Calculated properties

| formula | symmetry | system | theory | result |
|---|---|---|---|---|
| B2 TlY | - | - | r2SCAN | density of states within about 0.2 eV of the Fermi level 0.626 states/eV per atom; mean Fermi velocity 4.138 10⁵ m/s |
| Hf2PTe2 | R-3m, no. 166 | in the unit cell of Hf2PSe2 | LDA | density of states within about 0.2 eV of the Fermi level 0.353 states/eV per atom |
| BaAg2(11-20) surface | P6/mmm, no. 191 | film thickness 14.4 Å | PBEsol | density of states within about 0.2 eV of the Fermi level 0.355 states/eV per atom |
| anti-CdI2-type dititanium oxide | - | - | LAK | density of states within about 0.2 eV of the Fermi level 0.320 states/eV per atom; mean Fermi velocity 4.207 10⁵ m/s |